Computed values

Formula, Space group, System, Theory, Remark, Result
IrSnSe4 (iridium tin selenide), C2/m, "+1.6% biaxial strain in (100), no Poisson relaxation", r²SCAN+D3(BJ), -, lowest optical phonon frequency at Γ (imaginary shown as negative) 63.92 1/cm
"Ti5Si3/Si(111) Schottky contact, with segregated Sb", -, -, r²SCAN with HSE06 band edges, this method failed its lab check, electron barrier height 0.47 eV; hole barrier height 0.65 eV
C13H16O4S, P21, -, r2SCAN, -, r2SCAN gap without SOC 3.90 eV
intermetallic ScAu5, C2/m, -, r2SCAN, -, "plasma frequency ωp 5.03 eV; root-mean-square Fermi velocity 6.75 ×10⁵ m/s; λ × ρ0 14.0 ×10⁻¹⁶ Ω m²; ωp,min 4.80 eV; largest principal plasma frequency 5.40 eV; electrical resistivity times electron mean free path (ρ·λ) for transport along the best axis 12.9 ×10⁻¹⁶ Ω m²"
InAlO3 (indium aluminum oxide), Pnma, -, rSCAN, -, calculated E_gap 3.27 eV
Ba2ZrTiS6 (barium zirconium titanium sulfide), Fm-3m, -, PBEsol, -, lowest optical phonon frequency at Γ (imaginary shown as negative) -85.77 1/cm
ZnTe (zinc telluride), -, Cl replacing Te complexed with Cl replacing Te, HSE06, -, defect magnetic moment μ in the q = +2 state 0 Bohr magnetons
Ta5Rh, Cmmm, +2% uniaxial strain along [100], HSE06, -, average DOS within approximately ±0.2 eV of the Fermi level 0.554 states/eV per atom; E_strained − E_unstrained 3.702 meV atom⁻¹; applied uniaxial stress (σ > 0 for tension) 2.940 GPa